DFT results

At the DFT (r2SCAN) level, RbF (space group P6₃/mmc, hexagonal) shows a magnetic moment of 0.00 μB per formula unit.

At the DFT (r2SCAN) level, Ce₂NiN₂ (space group I4/mmm, tetragonal) shows a magnetic moment of 0.00 μB per formula unit.

According to DFT (r2SCAN), strontium-intercalated graphite (SrC₆) has a magnetic moment of 0.00 μB per formula unit.

At the PBEsol+SOC level, PtPd₃Fe₄ (space group I4/mmm, tetragonal) (remark: another spin order may be lower) shows a magnetic moment of 12.86 μB per formula unit.

According to rev-vdW-DF2, BiCuS₂ (space group Pnma, orthorhombic) has a magnetic moment of 0.00 μB per formula unit.

According to hybrid DFT (HSE06), V₃CrSe₈ (space group P3̄m1, trigonal) (remark: another spin order may be lower) has a magnetic moment of 5.55 μB per formula unit.

According to DFT (r2SCAN), ZrPdAgAu (space group Pmn2₁, orthorhombic) has a magnetic moment of 0.00 μB per formula unit.

At the DFT (r2SCAN) level, BaTa₃Zn₅ (space group P3̄m1, trigonal) (remark: the magnetic order is undecided) shows a magnetic moment of 0.34 μB per formula unit.

At the DFT (r2SCAN) level, OsSi2 (space group Cmce) shows a magnetic moment of 0.00 μB per formula unit.

According to DFT (r2SCAN), Rb₂Rh₄SiAs₃ (space group P4̄m2, tetragonal) has a magnetic moment of 0.00 μB per formula unit.

At the DFT (r2SCAN) level, AgAuNi2F6 (space group Cmcm) shows a magnetic moment of 0.00 μB per formula unit.

At the r²SCANh level, Be₂CoS₃ (space group I4̄m2, tetragonal) shows a magnetic moment of 0.00 μB per formula unit.

According to r²SCAN+rVV10, Hg₄Te₃S (space group P4̄3m, cubic) has a magnetic moment of 0.00 μB per formula unit.

According to hybrid DFT (HSE06), Li4Cu2NbVS8 (space group P-4m2) has a magnetic moment of 0.00 μB per formula unit.

According to r²SCAN+D3(BJ), HfTa₂MoO₆ (space group R3, rhombohedral) (remark: another spin order may be lower) has a magnetic moment of 2.00 μB per formula unit.

At the r²SCAN+rVV10 level, ThSiTe (space group I4/mmm) shows a magnetic moment of 0.00 μB per formula unit.

According to vdW-DF-C09, Cs2IrCl4IBr (space group I4mm) (remark: another spin order may be lower) has a magnetic moment of 0.91 μB per formula unit.

According to DFT (r2SCAN), TiNb₂C₃ (space group P3̄m1, trigonal) has a magnetic moment of 0.00 μB per formula unit.

At the r²SCAN+rVV10 level, Ge₃Se₇ (space group P1̄, triclinic) shows a magnetic moment of 0.00 μB per formula unit.

At the hybrid DFT (HSE06) level, Cd₂PtO₄ (space group Pbam, orthorhombic) shows a magnetic moment of 0.00 μB per formula unit.

According to r²SCAN+rVV10, LaPo (space group P-6m2) has a magnetic moment of 0.9 μB per formula unit.

According to r²SCAN+U, BaSrMn₂O₆ (space group P6₃/mmc, hexagonal) has a magnetic moment of 0.00 μB per formula unit.

According to DFT (r2SCAN), Zn(OH)2 (space group P212121) has a magnetic moment of 0.00 μB per formula unit.

According to r²SCAN+rVV10, LaAcN₂ (space group Pmm2, orthorhombic) has a magnetic moment of 0.00 μB per formula unit.

According to DFT-PBEsol, PrRhNiPbSb (space group P4/nmm, tetragonal) (remark: another spin order may be lower) has a magnetic moment of 2.35 μB per formula unit.

According to DFT-PBEsol, Ti₃Mn₂Fe (space group P4/mmm, tetragonal) has a magnetic moment of 1.09 μB per formula unit.

At the DFT (r2SCAN) level, Mn₂Ni (space group Immm, orthorhombic) shows a magnetic moment of 0.00 μB per formula unit.

At the r²SCAN+rVV10 level, LiCaCo(OH)₆ (space group P1, triclinic) shows a magnetic moment of 0.00 μB per formula unit.

According to HSEsol, CsNaPdAs2 (space group Cmcm) has a magnetic moment of 0.00 μB per formula unit.

At the r²SCAN+rVV10 level, Cs₂NaYBi₂ (space group Ibam, orthorhombic) shows a magnetic moment of 0.00 μB per formula unit.

At the DFT (r2SCAN) level, Ce₂GdSi₆ (space group P6/mmm, hexagonal) shows a magnetic moment of 0.00 μB per formula unit.

At the TM level, BaNiO₂ (space group P3₁21, trigonal) shows a magnetic moment of 2.0 μB per formula unit.